| compound | space group | method | result |
|---|---|---|---|
| cubic TaNbCrRu | #216 | DFT-r2SCAN | number of 5d electrons per tantalum atom in filled states 3.8; occupied Ta 5d band centre relative to E$_F$ -2.96 eV; number of 4d electrons per niobium atom in filled states 4.1; occupied Nb 4d band centre relative to E$_F$ -2.99 eV; number of 3d electrons per chromium atom in filled states 5.3; occupied Cr 3d band centre relative to E$_F$ -1.68 eV |
| La3Zn2Ga9 | Immm | DFT-r2SCAN | number of 5d electrons per lanthanum atom in filled states 2.4; occupied La 5d band centre relative to E$_F$ -2.44 eV; number of 4f electrons per lanthanum atom in filled states 0.2; occupied La 4f band centre relative to E$_F$ -1.69 eV; number of 3d electrons per zinc atom in filled states 9.9; occupied Zn 3d band centre relative to E$_F$ -7.62 eV |
| orthorhombic Pd$_2$GeSi | #26 | DFT-r2SCAN | number of 3p electrons per silicon atom in filled states 2.7; occupied Si 3p band centre relative to E$_F$ -4.18 eV |
| AgHf2NSc | P4/mmm, No. 123 | DFT-r2SCAN | number of 3d electrons per scandium atom in filled states 1.8; occupied Sc 3d band centre relative to E$_F$ -2.01 eV; number of 5d electrons per hafnium atom in filled states 2.9; occupied Hf 5d band centre relative to E$_F$ -2.25 eV; number of 4d electrons per silver atom in filled states 9.6; occupied Ag 4d band centre relative to E$_F$ -5.04 eV |
| Ba2YCu3O7 | Pmmm | DFT-r2SCAN | number of 5p electrons per barium atom in filled states 5.9; occupied Ba 5p band centre relative to E$_F$ -10.90 eV; number of 4d electrons per yttrium atom in filled states 1.2; occupied Y 4d band centre relative to E$_F$ -3.63 eV; number of 3d electrons per copper atom in filled states 9.2; occupied Cu 3d band centre relative to E$_F$ -2.78 eV |
| WMo2PtN | P4/mmm | DFT-r2SCAN | number of 2p electrons per nitrogen atom in filled states 4.0; occupied N 2p band centre relative to E$_F$ -7.17 eV |
| triclinic FeV$_3$O$_8$ | #2 | r2SCAN+U | number of 3d electrons per iron atom in filled states 5.6; occupied Fe 3d band centre relative to the VBM -6.75 eV; number of 3d electrons per vanadium atom in filled states 2.9; occupied V 3d band centre relative to the VBM -4.11 eV; number of 2p electrons per oxygen atom in filled states 4.9; occupied O 2p band centre relative to the VBM -4.02 eV |
| monoclinic Cs$_2$HgZn$_2$Se$_4$ | #12 | r2SCAN+rVV10 | number of 5p electrons per cesium atom in filled states 6.0; occupied Cs 5p band centre relative to the VBM -8.84 eV; number of 5d electrons per mercury atom in filled states 10; occupied Hg 5d band centre relative to the VBM -6.67 eV; number of 3d electrons per zinc atom in filled states 10; occupied Zn 3d band centre relative to the VBM -6.76 eV |
| monoclinic RbNaLaBr$_5$ | #15 | r2SCAN+rVV10 | number of 4p electrons per rubidium atom in filled states 6.0; occupied Rb 4p band centre relative to the VBM -9.01 eV; number of 5d electrons per lanthanum atom in filled states 1.6; number of 4f electrons per lanthanum atom in filled states 0.2; occupied La 4f band centre relative to the VBM -0.66 eV; number of 4p electrons per bromine atom in filled states 5.5 |
| tetragonal MnAu$_2$Zn$_5$ | #139 | DFT-r2SCAN | number of 3d electrons per manganese atom in filled states 5.9; occupied Mn 3d band centre relative to E$_F$ -2.79 eV; number of 5d electrons per gold atom in filled states 9.8; occupied Au 5d band centre relative to E$_F$ -5.09 eV; number of 3d electrons per zinc atom in filled states 10; occupied Zn 3d band centre relative to E$_F$ -7.72 eV |
| Rb2KWF6 | Fm-3m | r2SCAN+U | number of 2p electrons per fluorine atom in filled states 5.7; occupied F 2p band centre relative to the VBM -4.97 eV |
| In2NiRh | P4/mmm, No. 123 | DFT-r2SCAN | number of 3d electrons per nickel atom in filled states 9.0; occupied Ni 3d band centre relative to E$_F$ -1.66 eV; number of 4d electrons per rhodium atom in filled states 8.5; occupied Rh 4d band centre relative to E$_F$ -2.57 eV; number of 5s electrons per indium atom in filled states 1.0; occupied In 5s band centre relative to E$_F$ -6.87 eV |
| Pd6GeSb | P4/mmm | DFT-r2SCAN | number of 5s electrons per antimony atom in filled states 1.6; occupied Sb 5s band centre relative to E$_F$ -10.15 eV; number of 5p electrons per antimony atom in filled states 3.0; occupied Sb 5p band centre relative to E$_F$ -5.19 eV |
| orthorhombic Sc$_2$Pt$_2$Ga | #71 | DFT-r2SCAN | number of 4p electrons per gallium atom in filled states 2.6; occupied Ga 4p band centre relative to E$_F$ -3.31 eV |
| tetragonal Ta$_2$VFe$_5$B$_2$ | #127 | DFT-r2SCAN | number of 2p electrons per boron atom in filled states 2.7; occupied B 2p band centre relative to E$_F$ -4.45 eV |
| triclinic C$_6$H$_6$Cl$_2$CuN$_4$ | #2 | r2SCAN+rVV10 | number of 1s electrons per hydrogen atom in filled states 0.7; occupied H 1s band centre relative to the VBM -6.00 eV; number of 3p electrons per chlorine atom in filled states 5.6; occupied Cl 3p band centre relative to the VBM -1.67 eV |
| Cl2I2PdRb2 | Pmm2, No. 25 | r2SCAN+rVV10 | number of 3p electrons per chlorine atom in filled states 5.6; occupied Cl 3p band centre relative to the VBM -2.68 eV |
| Ni2CoAl | I4/mmm | DFT-r2SCAN | number of 3d electrons per nickel atom in filled states 8.9; occupied Ni 3d band centre relative to E$_F$ -2.19 eV; number of 3d electrons per cobalt atom in filled states 7.8; occupied Co 3d band centre relative to E$_F$ -2.29 eV; number of 3p electrons per aluminum atom in filled states 2.6; occupied Al 3p band centre relative to E$_F$ -4.16 eV |
| tetragonal La$_2$Co$_4$Ge$_3$Sb | #99 | DFT-r2SCAN | number of 5p electrons per antimony atom in filled states 3.5; occupied Sb 5p band centre relative to E$_F$ -3.75 eV |
| RbAuSe3 | C2/c | r2SCAN+rVV10 | number of 4p electrons per rubidium atom in filled states 6.0; occupied Rb 4p band centre relative to the VBM -10.75 eV; number of 5d electrons per gold atom in filled states 9.6; occupied Au 5d band centre relative to the VBM -3.33 eV; number of 4p electrons per selenium atom in filled states 4.4; occupied Se 4p band centre relative to the VBM -2.68 eV |
| monoclinic Sr$_2$(SO$_3$)(SO$_4$) | #8 | DFT-r2SCAN | number of 3p electrons per sulfur atom in filled states 1.6; occupied S 3p band centre relative to the VBM -5.95 eV; number of 2p electrons per oxygen atom in filled states 5.0; occupied O 2p band centre relative to the VBM -3.56 eV |
| Mg5BiSb2 | Immm | r2SCAN+rVV10 | number of 5p electrons per antimony atom in filled states 4.8; occupied Sb 5p band centre relative to E$_F$ -2.64 eV |
| monoclinic ErMo$_2$SbO$_9$ | #15 | DFT-r2SCAN | number of 5p electrons per antimony atom in filled states 1.5; occupied Sb 5p band centre relative to the VBM -3.11 eV; number of 2p electrons per oxygen atom in filled states 4.8; occupied O 2p band centre relative to the VBM -2.63 eV |
| monoclinic LaCuTe$_2$ | #10 | r2SCAN+rVV10 | number of 5d electrons per lanthanum atom in filled states 2.0; number of 4f electrons per lanthanum atom in filled states 0.2; occupied La 4f band centre relative to the VBM -1.40 eV; number of 3d electrons per copper atom in filled states 9.8; occupied Cu 3d band centre relative to the VBM -2.28 eV; number of 5s electrons per tellurium atom in filled states 1.7 |